Calculated properties

When glassy SiBCaON (33.5 at.% Si, 6 at.% B, 3.4 at.% Ca, 12.6 at.% O and 44.5 at.% N) is calculated with r²SCAN+rVV10 (remark: a learned potential made the glass), the mass density ρ$_m$ is 2.861 g/cm³, the Young's modulus (Y) is 189.317 GPa, the average cation CN is 4.071, the mean bond length ⟨d⟩ is 1.799 Å and the formation energy is -1.447 eV/atom.
We ran r²SCAN+rVV10 on HgGaSbTe [R3m] and found that its mass per unit volume is 6.87 g/cm³, its decomposition energy (negative if stable) is 28 meV/atom and its cohesion energy is 2.43 eV/atom.
When amorphous Se$_{60}$Ge$_{22}$Sb$_{18}$ is calculated with r²SCAN+rVV10 (remark: a learned potential made the glass), the mass density ρ$_m$ is 4.722 g/cm³, the Young's modulus (Y) is 20.168 GPa, the average coordination number is 2.667, the mean bond length ⟨d⟩ is 2.504 Å and the formation energy is -0.185 eV/atom.
We ran r2SCAN meta-GGA on chalcopyrite CuGaS$_2$ and found that its mass per unit volume is 4.41 g/cm³, its decomposition energy (negative if stable) is -69 meV/atom and its cohesion energy is 3.86 eV/atom. Experimentally, CuGaS2 (I-42d) has a density of 4.4 g/cm³ (gallite).
We ran r2SCAN meta-GGA on ScNi$_2$Ge [P6$_3$/mmc] and found that its mass per unit volume is 6.91 g/cm³, its decomposition energy (negative if stable) is 25 meV/atom, its cohesion energy is 4.93 eV/atom and its density of states at the Fermi energy is 0.50 per eV per atom.
We ran vdW-DF-cx on 2H-WSe$_2$ and found that its mass per unit volume is 9.38 g/cm³ and its decomposition energy (negative if stable) is -564 meV/atom. Measurements on it find a density of 9 g/cm³ (hexagonal).
We ran GGA-PBEsol on VCr2C2 [Cmcm] and found that its mass per unit volume is 6.64 g/cm³, its decomposition energy (negative if stable) is 87 meV/atom and its density of states at the Fermi energy is 0.70 per eV per atom.
When Nb$_7$B$_2$ [P4/mbm] is calculated with r2SCAN meta-GGA, the mass per unit volume is 8.20 g/cm³, the decomposition energy (negative if stable) is 79 meV/atom, the cohesion energy is 6.70 eV/atom and the density of states at the Fermi energy is 0.71 per eV per atom.